DFT results

Formula & Symmetry & Case & Theory & Remark & Result \\
\hline
monoclinic Ti2GeSi & P21/m & arsenic dissolved at low concentration & r²SCAN & it replaces Ge; with a chemical potential of 0.0 eV for the replaced atom & solution energy referenced to the solute's elemental chemical potential -0.16 eV \\
Ru6ZnAl5 & Immm & - & r²SCAN & - & average Ru Bader charge -1.76 e; average Zn Bader charge 0.32 e; average Al Bader charge 2.05 e \\
orthorhombic In2GeS4 & Pnma & antisite In on the Ge sublattice, growth conditions giving the lowest defect formation energy & r²SCAN with HSE06 band edges & - & formation energy in the +1 charge state with the Fermi level at the valence band maximum 0.12 eV; formation energy in the 0 charge state with the Fermi level at the valence band maximum 0.73 eV; formation energy in the -1 charge state with the Fermi level at the valence band maximum 1.69 eV \\
rhombohedral Tl3TeO3F3 & R3m & - & HSE06 & - & computed energy gap 4.0 eV \\
monoclinic Co2InBr8 & C2/m & - & HSE06 & - & computed energy gap 0.5 eV \\
YCu2S3 & C2/m & - & r²SCAN & - & DOS at E_F 0.53 per eV per atom \\
orthorhombic Y2Al & Cmcm & - & r²SCAN & - & ρλ along the worst axis 28.9 ×10⁻¹⁶ Ω m² \\
orthorhombic LaAtBr & Cmcm & - & r²SCAN+rVV10 & - & EFG tensor eigenvalue V_zz for Br -3.93 ×10²¹ V/m²; bromine electric field gradient (EFG) asymmetry parameter 0.01; unsigned quadrupole coupling constant (QCC) of Br 29.4 MHz; max. NQR freq. (Br) 14.7 MHz \\